r2SCAN+U gives pyrochlore Lu2O7V2 a minimum optical phonon frequency at q = 0 of 35 cm⁻¹.
r2SCAN+rVV10 predicts that O7Si2Ti2 (space group C2/m) has a minimum optical phonon frequency at q = 0 of 142 cm⁻¹.